Computed values

DFT-PBEsol gives Cu2InAlO4 (space group P-3m1) a cell volume (8 atoms) of 93.84 Å³ and a volume per atom of 11.73 Å³.
DFT-PBEsol gives Li2BaCaAs2 (space group No. 164) (remark: doubtful: it relaxed to a cell whose proportions differ from the given one's by over 8%) a cell volume of 137.2 Å³ and a number of formula units Z of 1.
DFT-PBE gives V5C2H4 (space group No. 139) a cell volume (Z = 2) of 176.9 Å³ and a volume per atom of 8.040 Å³.
DFT (LDA) gives germanium monoxide (space group No. 64) a cell volume (16 atoms) of 219.8 Å³ and a volume per atom of 13.74 Å³.
DFT-PBEsol gives Ga2Al2PAs3 (space group Pmm2) a cell volume of 176.9 Å³, a number of formula units Z of 1 and a volume per atom of 22.11 Å³.
DFT-r2SCAN gives La2MoO6 (space group No. 2) a cell volume of 264.2 Å³ and a number of atoms in the cell of 18.
r2SCAN+rVV10 predicts that Ca3ZnGe2 (space group No. 62) has a cell volume of 599.3 Å³ and a number of atoms in the cell of 24.
DFT-PBEsol predicts that PbHg4Te5 (space group No. 44) has a cell volume (20 atoms) of 733.0 Å³.
DFT-PBE gives In4PAsSb2 (space group P1) a cell volume of 513.1 Å³, a number of formula units Z of 2 and a volume per atom of 32.07 Å³.
optB86b-vdW predicts that zirconium tungstate (space group No. 198) has a cell volume (Z = 4) of 787.6 Å³.
DFT-r2SCAN predicts that Eu2Ca4Sn5Pb3 (space group C2) has a cell volume of 894.1 Å³ and a number of formula units Z of 2.
DFT-PBEsol predicts that Nb3Mo2WRu3Ni3 (space group P-1) has a cell volume (Z = 1) of 168.6 Å³ and a volume per atom of 14.05 Å³.
DFT-PBEsol gives C15 ytterbium dialuminide a cell volume of 472.1 Å³, a number of formula units Z of 8 and a volume per atom of 19.67 Å³.
r2SCAN+U predicts that manganese antimonate (space group No. 150) has a cell volume (27 atoms) of 320.8 Å³ and a volume per atom of 11.88 Å³.
MACE-MPA-0 (machine-learned potential) gives HfThSi2O8 (space group No. 119) a cell volume (24 atoms) of 297.1 Å³.
DFT-r2SCAN predicts that scandium(III) selenide (space group No. 71) has a cell volume (10 atoms) of 245.9 Å³.
rVV10 gives Pd2TeSeO6 (space group No. 8) a cell volume (Z = 2) of 301.8 Å³.
DFT-r2SCAN gives KRhHF6 (space group P1) a cell volume of 122.0 Å³ and a number of atoms in the cell of 9.
PET-MAD-S 1.6 (machine-learned potential) predicts that InGaAs2 (space group No. 65) has a cell volume of 332.4 Å³ and a number of formula units Z of 4.
r2SCAN+rVV10 gives Ra2ZnAs2 (space group No. 72) a cell volume (Z = 4) of 647.0 Å³.
DFT-r2SCAN predicts that gamma-TiAl (space group P4/mmm) has a cell volume (2 atoms) of 32.11 Å³.
DFT (LDA) gives titanium digermanide (space group No. 139) a cell volume (Z = 2) of 91.89 Å³.
r2SCAN+rVV10 predicts that RbPaS3 (space group No. 221) has a cell volume of 143.7 Å³ and a number of formula units Z of 1.
rSCAN gives Sc2TeS (space group No. 123) a cell volume of 87.60 Å³ and a number of atoms in the cell of 4.
r2SCAN+rVV10 predicts that Na2InGaGe4N8 (space group No. 1) has a cell volume of 196.6 Å³ and a number of formula units Z of 1.
BEEF-vdW gives ZrHf2S2Se4 (space group C2) a cell volume (18 atoms) of 479.7 Å³ and a volume per atom of 26.65 Å³.
vdW-DF-cx predicts that LiAlF4 (space group P-43m) has a cell volume (Z = 1) of 73.53 Å³.
DFT-PBEsol predicts that Ta5V2 (space group No. 166) has a cell volume (hexagonal axes, Z = 3) of 343.1 Å³ and a volume per atom of 16.34 Å³.
DFT-HSE06 gives Li2BaHfO4 (space group No. 121) a cell volume of 224.8 Å³, a number of atoms in the cell of 16 and a volume per atom of 14.05 Å³.
MACE-MPA-0 (machine-learned potential) gives Cd2HfTiO6 (space group No. 146) a cell volume (hexagonal axes, 30 atoms) of 395.0 Å³.
DFT-r2SCAN predicts that magnesium orthogermanate (space group No. 164) has a cell volume of 153.1 Å³, a number of formula units Z of 2 and a volume per atom of 10.93 Å³.
DFT-PBEsol predicts that Cu5CdSn2Te4Se4 (space group No. 111) has a cell volume (Z = 1) of 406.6 Å³.